Task: estimate the r²SCAN result for Ba3Ru4Ga4 (I-43m).
Answer: average net Bader charge per Ba atom 1.16 e, average net Bader charge per Ru atom -0.68 e and average net Bader charge per Ga atom -0.19 e

Q: What does r2SCAN+rVV10 give for amorphous InAsS (atomic ratio In:As:S = 15:27:58) (remark: a learned potential made the glass)?
A: The ion-clamped dielectric constant is 6.80 and the εs is 14.2.

Q: What does r2SCAN+SOC give for electrons in ZnPo (F-43m) (remark: The undoped crystal's own electrons and holes change the coefficient by 10 μV/K or more up to 10¹⁸ per cm³ at 300 K, up to 10¹⁸ at 600 K and up to 10¹⁹ at 900 K, and the second set's often at heavier doping and lower temperature too. Those values hang on the gap, and on giving electrons and holes the same relaxation time. r2SCAN can close a real gap. HSE06 gives these bands no gap)?
A: The (S²σ/τ)_max at T = 300 K is 0.76 ×10¹⁰ W/(m K² s), the (S²σ/τ)_max at T = 600 K is 4.1 ×10¹⁰ W/(m K² s) and the (S²σ/τ)_max at T = 900 K is 17 ×10¹⁰ W/(m K² s).

Q: What does PBEsol give for Ti₃V₂Cr₃ (Immm, orthorhombic)?
A: The formation enthalpy is 0.03 eV atom⁻¹.

Q: What does r²SCAN give for MgMo₂O₇ (magnesium dimolybdate) (Pa-3, cubic)?
A: The bulk modulus B is 30 GPa.

Q: What does r²SCAN give for Pr₂MgGe₂ (P4/mbm, tetragonal)?
A: The 11 component of the elastic stiffness tensor in Voigt notation is 106 GPa, the 12 component of the elastic stiffness tensor in Voigt notation is 42.8 GPa, the 13 component of the elastic stiffness tensor in Voigt notation is 50.1 GPa, the 33 component of the elastic stiffness tensor in Voigt notation is 124 GPa, the 44 component of the elastic stiffness tensor in Voigt notation is 71.2 GPa and the 66 component of the elastic stiffness tensor in Voigt notation is 59.5 GPa.

Task: estimate the r2SCAN+D3(BJ) result for VF₂Cl₂ (P2/c, monoclinic).
Answer: lowest optical-branch frequency at the BZ center (negative for an imaginary mode) 36.29 cm^-1

Q: What does r²SCAN give for BaPtIn5 (P4/mmm)?
A: The occupation n_5p per Ba atom is 5.9, the Ba 5p-band center vs. EF (occupied states) is -13.35 eV, the occupation n_5d per Pt atom is 9.0, the Pt 5d-band center vs. EF (occupied states) is -3.48 eV, the occupation n_5s per In atom is 1.3 and the In 5s-band center vs. EF (occupied states) is -5.16 eV.